Cd5Hg3Se6Te2 (R3m) by DFT-r2SCAN -> unit cell volume (hexagonal axes) 1470 Å³, number of formula units Z 3
Na2CdSnSe4 (C2/m) by PET-OMat-S (machine-learned potential) -> unit cell volume 401.5 Å³, number of atoms in the cell 16